lead cadmium selenide Pb3CdSe4 in R-3m | r²SCAN+SOC | hole-band spin splitting 0.00 meV | valence-band spin-splitting coefficient α 0.00 eV Å | conduction-band spin splitting 0.00 meV | spin-splitting coefficient αCB 0.00 eV Å
C4H10N2 in P21/c | r²SCAN+SOC | hole-band spin splitting 0.00 meV | valence-band spin-splitting coefficient α 0.00 eV Å | conduction-band spin splitting 0.00 meV | spin-splitting coefficient αCB 0.00 eV Å
SrAl2Ge2O8 in P-3 | r²SCAN+SOC | hole-band spin splitting 0.00 meV | valence-band spin-splitting coefficient α 0.00 eV Å | conduction-band spin splitting 0.00 meV | spin-splitting coefficient αCB 0.00 eV Å
pyrochlore Tl2Ge2O7 | r²SCAN+SOC | hole-band spin splitting 0.00 meV | valence-band spin-splitting coefficient α 0.00 eV Å | conduction-band spin splitting 0.00 meV | spin-splitting coefficient αCB 0.00 eV Å
cesium sodium titanium bromide CsNaTiBr6 in P312 | r²SCAN+SOC | hole-band spin splitting 1 meV | conduction-band spin splitting 0.00 meV
potassium scandium indium chloride KScIn2Cl6 in R-3 | r²SCAN+SOC | hole-band spin splitting 0.00 meV | valence-band spin-splitting coefficient α 0.00 eV Å | conduction-band spin splitting 0.00 meV | spin-splitting coefficient αCB 0.00 eV Å
C15H7N3S2 in P21/m | r²SCAN+SOC | hole-band spin splitting 0.00 meV | valence-band spin-splitting coefficient α 0.00 eV Å | conduction-band spin splitting 0.00 meV | spin-splitting coefficient αCB 0.00 eV Å
mercury pyroantimonate pyrochlore | r²SCAN+SOC | hole-band spin splitting 0.00 meV | valence-band spin-splitting coefficient α 0.00 eV Å | conduction-band spin splitting 0.00 meV | spin-splitting coefficient αCB 0.00 eV Å
MgGa2Br2Cl6 in P-3 | r²SCAN+SOC | hole-band spin splitting 0.00 meV | valence-band spin-splitting coefficient α 0.00 eV Å | conduction-band spin splitting 0.00 meV | spin-splitting coefficient αCB 0.00 eV Å
Ca(NH3)2(BH4)2 (calcium borohydride diammoniate) in Pbcn | r²SCAN+SOC | hole-band spin splitting 0.00 meV | valence-band spin-splitting coefficient α 0.00 eV Å | conduction-band spin splitting 0.00 meV | spin-splitting coefficient αCB 0.00 eV Å
Rb2NbSCl5 in I4mm | r²SCAN+SOC | hole-band spin splitting 0.00 meV | conduction-band spin splitting 0.00 meV
potassium rhodium fluoride KRhF4 in P21/c | r²SCAN+SOC | hole-band spin splitting 0.00 meV | valence-band spin-splitting coefficient α 0.00 eV Å | conduction-band spin splitting 0.00 meV | spin-splitting coefficient αCB 0.00 eV Å
CsCaRhF6 in Imma | r²SCAN+SOC | hole-band spin splitting 0.00 meV | valence-band spin-splitting coefficient α 0.00 eV Å | conduction-band spin splitting 0.00 meV | spin-splitting coefficient αCB 0.00 eV Å
C9H6Cl4N4O2 in P-1 | r²SCAN+SOC | hole-band spin splitting 0.00 meV | valence-band spin-splitting coefficient α 0.00 eV Å | conduction-band spin splitting 0.00 meV | spin-splitting coefficient αCB 0.00 eV Å
Fr2MgFe(CN)6 in Fm-3m | r²SCAN+SOC | hole-band spin splitting 0.00 meV | valence-band spin-splitting coefficient α 0.00 eV Å | conduction-band spin splitting 0.00 meV | spin-splitting coefficient αCB 0.00 eV Å
C19H14FNO2 in P-1 | r²SCAN+SOC | hole-band spin splitting 0.00 meV | valence-band spin-splitting coefficient α 0.00 eV Å | conduction-band spin splitting 0.00 meV | spin-splitting coefficient αCB 0.00 eV Å
C16H11F3O in P-1 | r²SCAN+SOC | hole-band spin splitting 0.00 meV | valence-band spin-splitting coefficient α 0.00 eV Å | conduction-band spin splitting 0.00 meV | spin-splitting coefficient αCB 0.00 eV Å
Rb2WSe4 in Pnma | r²SCAN+SOC | hole-band spin splitting 0.00 meV | valence-band spin-splitting coefficient α 0.00 eV Å | conduction-band spin splitting 0.00 meV | spin-splitting coefficient αCB 0.00 eV Å
LuAg(SO4)2 in P21/m | r²SCAN+SOC | hole-band spin splitting 0.00 meV | valence-band spin-splitting coefficient α 0.00 eV Å | conduction-band spin splitting 0.00 meV | spin-splitting coefficient αCB 0.00 eV Å
ThNCl (thorium nitride chloride) in P4/nmm | r²SCAN+SOC | hole-band spin splitting 0.00 meV | valence-band spin-splitting coefficient α 0.00 eV Å | conduction-band spin splitting 0.00 meV | spin-splitting coefficient αCB 0.00 eV Å
lanthanum gallium selenide LaGaSe2 in Cm | r²SCAN+SOC | hole-band spin splitting 0.00 meV | valence-band spin-splitting coefficient α 0.20 eV Å | conduction-band spin splitting 2 meV
RbNaPtS2 in Cmc21 | r²SCAN+SOC | hole-band spin splitting 30 meV | conduction-band spin splitting 21 meV
CsRbGeO2Se in C2/m | r²SCAN+SOC | hole-band spin splitting 0.00 meV | valence-band spin-splitting coefficient α 0.00 eV Å | conduction-band spin splitting 0.00 meV | spin-splitting coefficient αCB 0.00 eV Å
GaSiSe3 in P-31m | r²SCAN+SOC | hole-band spin splitting 0.00 meV | valence-band spin-splitting coefficient α 0.00 eV Å | conduction-band spin splitting 0.00 meV | spin-splitting coefficient αCB 0.00 eV Å